Calculations on neutral interstitial calcium (Ca_i) in ordered Ba0.75Ca0.25Te (Cmmm, no. 65) (32-atom cell, from the pure elements) with BEEF-vdW (remark: doubtful: it includes the strain energy of another functional's geometry) yield an E_f of 2.3 eV.
With DFT (r2SCAN), we obtain for a neutral vacant silicon site (Va_Si) in VSiP (C2/m, no. 12) (Si-rich) an E_f of 0.5 eV.
With DFT-PBEsol, we obtain for a neutral Na vacancy in Na3Ca3AlSb4 (P63mc) (44-atom cell, from the pure elements) (remark: doubtful) an E_f of 1.4 eV.
Calculations on a neutral vacant vanadium site (Va_V) in CrVMoO7 (P-1, no. 2) (V-rich) with r2SCAN+U yield an E_f of 10.6 eV.
Calculations on a neutral Li interstitial in Ge5Si2C (Cm) (32-atom cell, from the pure elements) with DFT-PBEsol (remark: doubtful: it relaxed to a cell whose proportions differ from the given one's by over 8%) yield an E_f of 0.0 eV.
With PET-OMAD-S (machine-learned potential), we obtain for a neutral vacant tellurium site (VTe) (site 3 of 4) in W2TiMoTe8 (P1, no. 1) (24-atom cell, from the pure elements) (remark: doubtful: it includes the strain energy of another functional's geometry) an E_f of 3.2 eV.
Calculations on a neutral Hf vacancy (site 1 of 2) in Hf3Ti2Se10 (P-3m1) (45-atom cell, from the pure elements) with optB88-vdW (remark: doubtful: it includes the strain energy of another functional's geometry) yield an E_f of 7.0 eV.
With DFT-PBEsol, we obtain for a neutral As-on-Mg antisite in Mg2Pd3As2 (C2/m) (28-atom cell, from the pure elements) an E_f of 1.3 eV.
Calculations on neutral antisite tin on the magnesium sublattice (SnMg) in MgSn2 (R32, no. 155) (24-atom cell, Sn-rich) with DFT (r2SCAN) (remark: doubtful: it includes the strain energy of another functional's geometry) yield an E_f of 0.6 eV.
Calculations on a neutral vacant nitrogen site (VN) in Zr3Zn3N (Fd-3m, no. 227) (N-rich) with DFT (r2SCAN) yield an E_f of 4.4 eV.
Calculations on neutral antisite hafnium on the nickel sublattice (HfNi) (3-fold site) in HfTi2Ni2Si3 (Pm, no. 6) (32-atom cell, from the pure elements) with BEEF-vdW (remark: doubtful: it includes the strain energy of another functional's geometry) yield an E_f of 1.2 eV.
With DFT (r2SCAN), we obtain for a neutral vacant iridium site (VIr) in IrS4 (P21/c, no. 14) (Ir-rich) an E_f of 2.8 eV.